Calculated properties

According to r2SCAN with HSE06 band edges, a gallium-site vacancy in ordered In0.25Ga0.75N (#156) (Wyckoff position 1b (1/3, 2/3, 0.26), in equilibrium with the host's decomposition products) has an energy of formation for net charge +1 with the electron chemical potential at the VBM of 5.74 eV, an energy of formation for net charge -1 with the electron chemical potential at the VBM of 6.71 eV, an energy of formation for net charge -2 with the electron chemical potential at the VBM of 8.25 eV and an energy of formation for net charge -3 with the electron chemical potential at the VBM of 10.09 eV.
At the r2SCAN with HSE06 band edges level, zirconium substituting for lutetium in perovskite LaLuO3 (at the allowed chemical potentials that minimize its formation energy) (remark: further charges may be stable) shows an energy of formation for net charge +1 with the electron chemical potential at the VBM of -4.33 eV, an energy of formation for net charge 0 with the electron chemical potential at the VBM of 0.78 eV, an energy of formation for net charge -1 with the electron chemical potential at the VBM of 6.16 eV, an energy of formation for net charge -2 with the electron chemical potential at the VBM of 11.52 eV and an energy of formation for net charge -3 with the electron chemical potential at the VBM of 17.08 eV.
At the r2SCAN+rVV10 with HSE06 band edges level, oxygen substituting for tellurium in alpha-Sb2Te3 (3a (0, 0, 0), allowed μi giving the lowest defect ΔHf) (remark: further charges may be stable) shows an energy of formation for net charge -2 with the electron chemical potential at the VBM of 1.57 eV.
At the r2SCAN with HSE06 band edges level, bromine substituting for selenium in chalcopyrite AgAlSe2 (at the allowed chemical potentials that minimize its formation energy) (remark: further charges may be stable) shows an energy of formation for net charge +1 with the electron chemical potential at the VBM of -0.28 eV and an energy of formation for net charge -1 with the electron chemical potential at the VBM of 4.60 eV.
At the r2SCAN with HSE06 band edges level, Al on Si's site in BaSiO3 (P212121) (in the growth that favours it most) shows an energy of formation for net charge +1 with the electron chemical potential at the VBM of 1.46 eV, an energy of formation for net charge 0 with the electron chemical potential at the VBM of 2.26 eV and an energy of formation for net charge -1 with the electron chemical potential at the VBM of 3.69 eV.
At the r2SCAN with HSE06 band edges level, a tin-site vacancy in Sr4Hf3SnO12 (#2) (at the allowed chemical potentials that minimize its formation energy) shows an energy of formation for net charge +3 with the electron chemical potential at the VBM of 2.75 eV, an energy of formation for net charge 0 with the electron chemical potential at the VBM of 6.74 eV, an energy of formation for net charge -1 with the electron chemical potential at the VBM of 8.66 eV, an energy of formation for net charge -2 with the electron chemical potential at the VBM of 10.71 eV and an energy of formation for net charge -3 with the electron chemical potential at the VBM of 11.71 eV.
At the r2SCAN with HSE06 band edges level, H vacancy in Rb3PdH5 (P4/mbm) (site 2b at 0 0 0.5, in equilibrium with the phases into which the crystal would decompose) (remark: further charges may be stable) shows an energy of formation for net charge +1 with the electron chemical potential at the VBM of -1.98 eV, an energy of formation for net charge 0 with the electron chemical potential at the VBM of 0.59 eV and an energy of formation for net charge -1 with the electron chemical potential at the VBM of 4.16 eV.
According to r2SCAN with HSE06 band edges, nitrogen substituting for sulfur in HP2-SiS2 (site 4e, (x, y, z) = (0.41, 0.14, 0.58), μ limit with the lowest defect E_form) has an energy of formation for net charge +1 with the electron chemical potential at the VBM of 1.57 eV, an energy of formation for net charge 0 with the electron chemical potential at the VBM of 2.44 eV and an energy of formation for net charge -1 with the electron chemical potential at the VBM of 3.73 eV.
At the r2SCAN+rVV10 with HSE06 band edges level, iodine substituting for tellurium in alpha-GeTe (at the allowed chemical potentials that minimize its formation energy) (remark: further charges may be stable) shows an energy of formation for net charge +1 with the electron chemical potential at the VBM of 1.14 eV and an energy of formation for net charge 0 with the electron chemical potential at the VBM of 1.86 eV.
At the r2SCAN with HSE06 band edges level, a native fluorine interstitial in BaCuSF (#129) (at the allowed chemical potentials that minimize its formation energy) (remark: further charges may be stable) shows an energy of formation for net charge -1 with the electron chemical potential at the VBM of 2.01 eV.
According to r2SCAN with HSE06 band edges, indium substituting for tin in SrZnSn(PO4)2 (#2) (at the allowed chemical potentials that minimize its formation energy) has an energy of formation for net charge +1 with the electron chemical potential at the VBM of -1.08 eV, an energy of formation for net charge 0 with the electron chemical potential at the VBM of 1.27 eV and an energy of formation for net charge -1 with the electron chemical potential at the VBM of 3.06 eV.
According to r2SCAN with HSE06 band edges, tin substituting for indium in Bi3InO6 (#148) (3a (0, 0, 0), allowed μi giving the lowest defect ΔHf) (remark: further charges may be stable) has an energy of formation for net charge +1 with the electron chemical potential at the VBM of -1.85 eV.
At the r2SCAN with HSE06 band edges level, indium substituting for germanium in FeSi-type RuGe (at the allowed chemical potentials that minimize its formation energy) shows an energy of formation for net charge 0 with the electron chemical potential at the VBM of 1.10 eV and an energy of formation for net charge -1 with the electron chemical potential at the VBM of 1.11 eV.
At the r2SCAN+rVV10 with HSE06 band edges level, antisite indium on the copper sublattice in chalcopyrite CuInTe2 (at the allowed chemical potentials that minimize its formation energy) (remark: further charges may be stable) shows an energy of formation for net charge +2 with the electron chemical potential at the VBM of 0.04 eV and an energy of formation for net charge 0 with the electron chemical potential at the VBM of 1.59 eV.
According to r2SCAN with HSE06 band edges, interstitial O in Y3O4Br (Cmcm) (in the growth that favours it most) (remark: further charges may be stable) has an energy of formation for net charge 0 with the electron chemical potential at the VBM of 2.26 eV, an energy of formation for net charge -1 with the electron chemical potential at the VBM of 5.19 eV and an energy of formation for net charge -2 with the electron chemical potential at the VBM of 7.93 eV.
According to r2SCAN with HSE06 band edges, antisite aluminum on the calcium sublattice in CaAl2O(BO3)2 (#167) (at the allowed chemical potentials that minimize its formation energy) has an energy of formation for net charge +1 with the electron chemical potential at the VBM of -0.97 eV, an energy of formation for net charge 0 with the electron chemical potential at the VBM of 4.18 eV and an energy of formation for net charge -1 with the electron chemical potential at the VBM of 9.95 eV.
At the r2SCAN with HSE06 band edges level, Hf vacancy in Hf2ON2 (P1) (site 1a at 0.53 0.76 0.72, in the growth that favours it most) shows an energy of formation for net charge +4 with the electron chemical potential at the VBM of 3.23 eV, an energy of formation for net charge +2 with the electron chemical potential at the VBM of 4.77 eV, an energy of formation for net charge -3 with the electron chemical potential at the VBM of 11.70 eV and an energy of formation for net charge -4 with the electron chemical potential at the VBM of 12.88 eV.
According to r2SCAN with HSE06 band edges, cobalt substituting for scandium in ordered Sc2Se0.5S2.5 (#12) (most favourable growth environment for this defect, position 4i, (x, y, z) = (0.18, 0, 0.12)) has an energy of formation for net charge +4 with the electron chemical potential at the VBM of 1.81 eV, an energy of formation for net charge +3 with the electron chemical potential at the VBM of 1.45 eV, an energy of formation for net charge +2 with the electron chemical potential at the VBM of 1.03 eV, an energy of formation for net charge +1 with the electron chemical potential at the VBM of 1.03 eV and an energy of formation for net charge 0 with the electron chemical potential at the VBM of 1.31 eV.
According to r2SCAN with HSE06 band edges, lead substituting for bismuth in tetragonal scheelite BiVO4 (#88) (at the allowed chemical potentials that minimize its formation energy) has an energy of formation for net charge +1 with the electron chemical potential at the VBM of 0.21 eV, an energy of formation for net charge 0 with the electron chemical potential at the VBM of 1.26 eV and an energy of formation for net charge -1 with the electron chemical potential at the VBM of 2.06 eV.
At the r2SCAN+rVV10 with HSE06 band edges level, hydrogen at an interstitial site in Bi3InSn2Se8 (#12) (at the allowed chemical potentials that minimize its formation energy) shows an energy of formation for net charge +1 with the electron chemical potential at the VBM of 0.76 eV, an energy of formation for net charge 0 with the electron chemical potential at the VBM of 1.41 eV and an energy of formation for net charge -1 with the electron chemical potential at the VBM of 2.46 eV.
At the r2SCAN+rVV10 with HSE06 band edges level, Te on Se's site in Cu2Al2Te3Se (C2) (in the growth that favours it most) shows an energy of formation for net charge 0 with the electron chemical potential at the VBM of 0.00 eV.
According to r2SCAN with HSE06 band edges, a dysprosium-site vacancy in rhombohedral DyOF (at the allowed chemical potentials that minimize its formation energy) has an energy of formation for net charge +2 with the electron chemical potential at the VBM of 2.90 eV, an energy of formation for net charge +1 with the electron chemical potential at the VBM of 3.92 eV, an energy of formation for net charge 0 with the electron chemical potential at the VBM of 5.76 eV, an energy of formation for net charge -2 with the electron chemical potential at the VBM of 9.58 eV and an energy of formation for net charge -3 with the electron chemical potential at the VBM of 11.73 eV.
At the r2SCAN+rVV10 with HSE06 band edges level, fluorine substituting for tellurium in wurtzite ZnTe (at the allowed chemical potentials that minimize its formation energy) shows an energy of formation for net charge +1 with the electron chemical potential at the VBM of 0.85 eV, an energy of formation for net charge 0 with the electron chemical potential at the VBM of 2.58 eV and an energy of formation for net charge -1 with the electron chemical potential at the VBM of 3.28 eV.
According to r2SCAN with HSE06 band edges, N vacancy in Ca3Al2N4 (C2/c) (site 8f at 0.16 0.07 0.58, in the growth that favours it most) (remark: further charges may be stable) has an energy of formation for net charge +3 with the electron chemical potential at the VBM of -2.34 eV, an energy of formation for net charge +2 with the electron chemical potential at the VBM of -1.85 eV and an energy of formation for net charge +1 with the electron chemical potential at the VBM of -0.70 eV.